Simulation summary

Ba1 Mg1 O6 Sr1 Te1 in F-43m, #216 was studied in r2SCAN meta-GGA, where its cell volume V (Z = 4) equals 518.3 Å³.
Within DFT-LDA, GaAlSb2 in Cm is found to have a cell volume V of 673.2 Å³, a number of formula units Z of 6 and a volume per atom of 28.05 Å³.
Within r2SCAN meta-GGA, Al2 Ba6 Ga10 O25 in C2, #5 is found to have a cell volume V (86 atoms) of 1327 Å³ and a volume per atom of 15.43 Å³.
Within HSE03, C1 Hf2 N3 Zr2 in P-3m1, #164 is found to have a cell volume V (Z = 1) of 95.92 Å³.